First-principles data

| Formula | Symmetry | Case | Theory | Remark | Result |
|---|---|---|---|---|---|
| tetragonal Ca$_2$NiAu$_3$Ga$_4$ | P$\bar{4}$m2 | - | r²SCAN | metallic, and in good metals electrons carry most of the heat | bulk-to-shear modulus ratio 3.87; longitudinal sound velocity 3.68 km/s; shear sound velocity 1.61 km/s; mean sound velocity v$_m$ 1.82 km/s; T$_D$ 202 K; lower limit of lattice thermal conductivity 0.53 W/(m K) |
| Cu8Sb | I4/mmm | - | r²SCAN | - | zz component of the Sb electric-field-gradient tensor in its principal axis system -4.84 ×10²¹ V/m²; quadrupole asymmetry parameter for antimony 0.00; absolute value of the nuclear quadrupole coupling constant of antimony 63.5 MHz; Sb NQR frequency ν$_{NQR}$ (highest line) 19.1 MHz |
| Y2Pd3Ag2 | C2/m | - | r²SCAN | - | unscreened intraband plasma energy 3.89 eV; smallest principal Drude plasma energy ħω_p 3.49 eV; lowest bulk plasmon energy 10.28 eV; solar-weighted absorptance of an optically thick sample 47 %; daylight transmission at 10 nm thickness 36 %; width of the hyperbolic region 0.00 eV |
| tetragonal InGa$_2$AlAs$_4$ | I$\bar{4}$ | - | PBEsol | - | ΔH$_f$ -0.31 eV/atom |
| Sr3NbAs3O | Pnma | - | r²SCAN+rVV10 shifted to the HSE06 gap | - | calculated onset energy in excess of the band gap E$_g$ 0.17 eV; direct absorption onset at α = 10 μm⁻¹ 2.14 eV; absorption coefficient at 589 nm from direct transitions 6.4 per μm; limiting efficiency of a 0.5-micrometre-thick solar cell based on the direct absorption spectrum 23.2 % |
| monoclinic LuYO$_3$ | C2 | - | r²SCAN | - | linear pressure coefficient of E$_g$ 19.4 meV/GPa; calculated band gap volume deformation potential -3.04 eV; calculated change in the smallest direct energy gap per unit volumetric strain -3.04 eV; B 157 GPa |
| monoclinic W(PO$_4$)F | C2/c | at 600 K | r²SCAN+U | - | phonon thermal conductivity (κ$_{ph}$) 1.8 W/(m K); lattice contribution to thermal conductivity in the isotopically pure limit 1.8 W/(m K); phonon thermal conductivity κ$_{ph}$ in grains of size 100 nm 1.7 W/(m K); phonon thermal diffusivity D$_{ph}$ 0.68 mm²/s; constant-volume heat capacity 2.69 MJ/(m³ K); mode-heat-capacity-weighted average anharmonic linewidth as a percentage of frequency 5.5 |
| Sr7Pd4O15 | Pc | - | r²SCAN | - | ΔE(VB1–VB2) 0.00 eV |